Crystal; Space group; System; Functional; Result
NaGaTe2; I-42d; -; SCAN; ΔHf -0.65 eV/atom
tetragonal Gd2Mo3O12; -; (001) surface plane, terminated by O over Mo, from the bulk band edges; HSE; surface electron affinity χ 4.80 eV